Computed values

| Crystal | Space group | Method | Result |
|---|---|---|---|
| LuP3O9 | Cc | r2SCAN | isochoric heat capacity (50 K) 40 J/(mol K); isochoric heat capacity (100 K) 90 J/(mol K); isochoric heat capacity (200 K) 160 J/(mol K); isochoric heat capacity (298 K) 204 J/(mol K); isochoric heat capacity (600 K) 273 J/(mol K); isochoric heat capacity (1000 K) 303 J/(mol K) |
| Nb3Y2Si4 | P41212 | r2SCAN | energy above hull 0.0 meV/atom; cohesive energy 6.00 eV/atom; states at Fermi level 0.37 per eV per atom; unenhanced Sommerfeld coefficient 7.83 mJ/(mol K²); density 5.82 g/cm³ |